Calculated properties

thulium manganese silicide TmMn4Si2 [P42/mnm], (100) facet / r2SCAN / surface energy γ 1.85 J/m^2